Simulation summary

orthorhombic SrCO3(001) grown on orthorhombic ScAlN2(100) [wurtzite (11-20)] / r²SCAN+rVV10 with HSE06 band edges / VBM of the film relative to the substrate -3.32 eV / CBM of the film relative to the substrate -1.12 eV